We ran the RPA on the bulk modulus (on r²SCAN's orbitals) on triclinic OZnZr<sub>6</sub> (P-1) and found that its B<sub>0</sub> (RPA) is 112.4 GPa.